HfSnS₂Se₂ [Pm] | PBE+D3(BJ) | unit-cell volume (Z = 1): 143.5 Å³
Rh2Ni [Immm] | PBEsol | volume of the conventional unit cell: 75.18 Å³ | number of atoms in the cell: 6 | volume per atom: 12.53 Å³
Zn₃Hg₅Se₄Te₄ [Cm] | Stillinger-Weber (force field) | volume of the conventional unit cell: 916.9 Å³ | number of formula units Z: 2
Re3B4 [P63/mmc] | r2SCAN | unit-cell volume (14 atoms): 138.2 Å³
Co6HfZr2Si6 [C2/m] | r2SCAN | unit cell volume (30 atoms): 396.1 Å³
Ga2PSb [P-4m2] | PBEsol | unit cell volume (4 atoms): 96.22 Å³
MoRuN₂ [P6₃/mmc] | r2SCAN | unit cell volume (8 atoms): 79.57 Å³
ZnZrO₃ [C2/m] | PBEsol | cell volume V (20 atoms): 265.0 Å³
BaRh4Sn6 [I-42m] | PBEsol | unit cell volume: 474.6 Å³ | number of formula units Z: 2
CoPd7Si4 [P-62m] | r2SCAN | volume of the conventional unit cell (36 atoms): 500.8 Å³
NaRhTe₂ [P3̄m1] | r²SCAN+rVV10 | volume of the conventional unit cell: 98.80 Å³ | number of formula units Z: 1
Nb2CN [Pmmn] | PBEsol | unit cell volume (Z = 2): 86.36 Å³
InBiS₂ [P6̄m2] | PBE | unit cell volume: 122.0 Å³ | number of atoms in the cell: 4
CoAg [P2/m] | PBEsol | cell volume V (Z = 4): 109.4 Å³
wurtzite BP [P63mc] | r2SCAN | unit cell volume: 46.55 Å³ | number of atoms in the cell: 4
NaTlAg2Te2 [P-3m1] | TM | unit cell volume: 158.1 Å³ | number of formula units Z: 1